- InRh2Te3 [P-3m1]: r²SCAN plasma frequency 2.93 eV, rms Fermi velocity 3.47 ×10⁵ m/s, resistivity times mean free path 21.6 ×10⁻¹⁶ Ω m², lowest plasma frequency 2.29 eV, highest plasma frequency 3.21 eV, resistivity times mean free path along best axis 18.6 ×10⁻¹⁶ Ω m²